Calculated properties

Q: What does r2SCAN+rVV10 give for CuInTe2 (I-42d)?
A: The conventional cell volume (Z = 4) is 477.8 Å³ and the volume per atom is 29.86 Å³.

Q: What does GGA-PBE give for trigonal TaGeSi (#153)?
A: The cell volume V (Z = 3) is 139.8 Å³.